DFT results

We ran DFT-r2SCAN on LaIrPtSn2 (space group P4/nmm) and found that its formation energy relative to the convex hull is 23 meV/atom, its cohesive energy per atom is 5.47 eV/atom, its DOS(EF) is 0.56 per eV per atom, its Sommerfeld constant without mass enhancement is 6.60 mJ/(mol K²), its density ρ is 11.3 g/cc and its formation energy per atom including spin-orbit coupling is -0.797 eV/atom.
We ran r2SCAN+rVV10 on the potassium protactinium plutonium telluride K4Pa3PuTe8 (space group R-3m) and found that its formation energy relative to the convex hull is 5 meV/atom, its cohesive energy per atom is 4.24 eV/atom, its DOS(EF) is 0.50 per eV per atom, its Sommerfeld constant without mass enhancement is 18.9 mJ/(mol K²), its density ρ is 6.13 g/cc and its formation energy per atom including spin-orbit coupling is -1.218 eV/atom.
When intermetallic YMg4Zn2 (space group Cmmm) is calculated with DFT-r2SCAN, the formation energy relative to the convex hull is 30 meV/atom, the cohesive energy per atom is 2.16 eV/atom, the DOS(EF) is 0.40 per eV per atom, the Sommerfeld constant without mass enhancement is 6.58 mJ/(mol K²) and the density ρ is 3.55 g/cc.
When Nb4Ga2N (space group Pbam) is calculated with DFT-r2SCAN, the formation energy relative to the convex hull is 130 meV/atom, the cohesive energy per atom is 5.76 eV/atom, the DOS(EF) is 0.42 per eV per atom, the Sommerfeld constant without mass enhancement is 6.93 mJ/(mol K²) and the density ρ is 7.93 g/cc.
When the manganese iron telluride MnFe2Te3 (space group P21/m) is calculated with r2SCAN+rVV10, the formation energy relative to the convex hull is 29 meV/atom, the cohesive energy per atom is 3.70 eV/atom, the DOS(EF) is 0.45 per eV per atom, the Sommerfeld constant without mass enhancement is 6.42 mJ/(mol K²), the density ρ is 6.15 g/cc and the formation energy per atom including spin-orbit coupling is -0.222 eV/atom.
When intermetallic Y6MgIn (space group P4/mmm) is calculated with DFT-r2SCAN, the formation energy relative to the convex hull is 61 meV/atom, the cohesive energy per atom is 3.76 eV/atom, the DOS(EF) is 0.92 per eV per atom, the Sommerfeld constant without mass enhancement is 17.44 mJ/(mol K²) and the density ρ is 4.67 g/cc.
We ran DFT-r2SCAN on RhPd (space group P3m1) and found that its formation energy relative to the convex hull is 59 meV/atom, its cohesive energy per atom is 4.71 eV/atom, its DOS(EF) is 1.57 per eV per atom, its Sommerfeld constant without mass enhancement is 7.38 mJ/(mol K²) and its density ρ is 12.13 g/cc.
We ran DFT-r2SCAN on intermetallic Fe6CoRh5 (space group Immm) and found that its formation energy relative to the convex hull is 11 meV/atom, its cohesive energy per atom is 5.21 eV/atom, its DOS(EF) is 0.79 per eV per atom, its Sommerfeld constant without mass enhancement is 22.4 mJ/(mol K²) and its density ρ is 9.60 g/cc.